DFT results

SrTaSO₇ (No. 1) / r2SCAN meta-GGA / average volume per atom: 13.6 Å³ per atom
RuP4 (P21/c) / r2SCAN meta-GGA / volumetric mass density: 4.73 g/cc / E_hull (compound itself excluded from the hull): 10 meV atom⁻¹ / E_coh: 4.49 eV atom⁻¹ [measured: RuP4 (r (CdP4 type), P21/c): density 4.86 g/cm³ (298 K, X-ray density)]
Sr-Rh-Ir-Al compound Sr₂RhIrAl₄ (No. 38) / r2SCAN meta-GGA / real part of the relative permittivity at 633 nm: -5.7 / imaginary part of the dielectric function at 633 nm: 7.1
Hf₃S₂SeTe₃ (No. 8), freestanding sheet, thickness of 2 layers / r²SCAN+D3(BJ) / cleavage energy: 0.32 J m-2
ordered CuIn₀.₅Al₁.₅ (No. 115) / r2SCAN meta-GGA / mean net atomic charge of Cu from Bader analysis: -2.12 e / mean net atomic charge of In from Bader analysis: 0.06 e / mean net atomic charge of Al from Bader analysis: 1.40 e
Li₂CaAg₂As₂ (lithium calcium silver arsenide) (No. 166), neutral Ag vacancy defect (Vac_{Ag}), relative to the pure elements, supercell of 28 atoms / r2SCAN meta-GGA / ΔE_f: 0.28 eV
Li₂TlGaO₄ (lithium thallium gallium oxide) (No. 121) / r2SCAN meta-GGA / formation energy: -1.73 eV atom⁻¹
Hf-Fe-Pt compound Hf₂FePt₉ (No. 123) / r2SCAN meta-GGA / calculated band gap E_g: 0.00 eV
Rb₂FeGeF₆ (No. 71) / r²SCAN+U / mean atoms-in-molecules (AIM) basin volume for Rb: 24.0 Å^3 / mean atoms-in-molecules (AIM) basin volume for Fe: 9.4 Å^3 / mean atoms-in-molecules (AIM) basin volume for Ge: 13.4 Å^3 / mean atoms-in-molecules (AIM) basin volume for F: 14.7 Å^3
Y-Ag-Cd compound Y₂Ag₃Cd₃ (No. 160) / r2SCAN meta-GGA / hyperbolic bandwidth: 0.00 eV / average imaginary part of the interband relative permittivity (800–2500 nm): 30
Sc-Ta-Fe compound ScTaFe₄ (No. 216) / r2SCAN meta-GGA / mean net atomic charge of Sc from Bader analysis: 1.49 e / mean net atomic charge of Ta from Bader analysis: 0.63 e / mean net atomic charge of Fe from Bader analysis: -0.53 e
Mn-Co-Ir compound Mn₄CoIr₇ (No. 5), in the unit cell of Ru₄CoIr₇ / r2SCAN meta-GGA / density of states N(E) averaged over approximately E_F ± 0.4 eV: 0.983 states/eV per atom / near-E_F spin polarization: -4.24 % / largest on-site spin moment: 3.419 Bohr magnetons
NaCa₂AcO₄ (sodium calcium actinium oxide) (No. 139) / r²SCAN shifted to the HSE06 gap / photon energy at which the direct absorption coefficient reaches 1 μm⁻¹: 5.13 eV / calculated onset–gap separation (E_onset − E_gap): 0.72 eV / photon energy at which the direct absorption coefficient reaches 10 μm⁻¹: 5.98 eV / α at 589 nm (direct transitions only): 0.00 per μm / theoretical maximum power conversion efficiency of a 0.5 μm thick solar cell from direct absorption: 0.0 %
ordered Ba₀.₅Sr₁.₅NH (No. 8) / r2SCAN meta-GGA / principal component of the electric field gradient at the barium site: -4.57 ×10²¹ V/m² / EFG asymmetry parameter η at the Ba site: 0.09 / magnitude of C_Q(Ba): 26.1 MHz / highest-frequency Ba NQR line: 13.1 MHz
Sr₂MgTi₃O₉ (strontium magnesium titanium oxide) (No. 123), (001) surface, atoms: as cut, against: GaAs / band alignment (HSE06, as a correction to r²SCAN+rVV10) / HSE06 conduction band offset relative to GaAs: 1.99 eV / HSE06 valence band offset (hole barrier) from GaAs: -0.05 eV / barrier height min(Φ_e, Φ_h) from GaAs at the HSE06 level: -0.05 eV
ordered Hf₀.₇₅Ti₀.₂₅RhP (No. 215), in the unit cell of Hf₃TiRh₄As₄ / DFT (PBEsol) / frequency of the lowest Γ-point optical mode (negative values denote imaginary frequencies): 103.3 cm-1
rock-salt YN (Fm-3m) / r2SCAN meta-GGA (remark: without LO-TO splitting) / highest phonon wavenumber at q = 0 (without LO–TO splitting): 192 cm-1
AlInAs₂(100) [zincblende (110)] with a CdGeAs₂(110) overlayer / r²SCAN+rVV10 (remark: not checked against measurements) / valence band offset of the film with respect to the substrate: 0.21 eV / conduction band offset of the film with respect to the substrate: -0.80 eV
Hg5Se3Te2 (R3m), on the lattice of Cd5Se3Te2 / r2SCAN meta-GGA / frequency of the lowest Γ-point optical mode (negative values denote imaginary frequencies): 13.47 cm-1
Ni-Cu-Al compound NiCu₅Al₂ (No. 55) / r2SCAN meta-GGA / DOS at E_F: 0.37 per eV per atom
MnMoO₃(SeO₃)·H₂O (No. 2) / r²SCAN+U / shear modulus of elasticity: 27.7 GPa / E: 70.7 GPa / Poisson's coefficient ν: 0.27 / volumetric mass density: 4.00 g/cc / inverse volume compressibility: 46.2 GPa / universal anisotropy index (5G_V/G_R + K_V/K_R − 6): 1.3
Li₂Nb₄O₁₁ (lithium niobium oxide) (No. 12) / r²SCAN+rVV10 / average volume per atom: 13.6 Å³ per atom
Cs₂ErAlO₄ (cesium erbium aluminum oxide) (No. 82) / PBE0, of the electrons alone, at long wavelengths / optical anisotropy Δn: 0.014 / index of refraction (n): 1.717
Ba-La-Ag compound BaLa₅Ag₆ (No. 65) / r2SCAN meta-GGA / free-carrier plasma energy without interband screening: 4.13 eV / minimum Drude plasma frequency over polarization directions: 3.72 eV / lowest-energy plasmon: 10.26 eV / −Re(ε)/Im(ε) at a wavelength of 633 nm: 0.11 / solar absorptance α_s (opaque): 42 % / visible transmittance T_vis at a film thickness of 10 nm: 37 %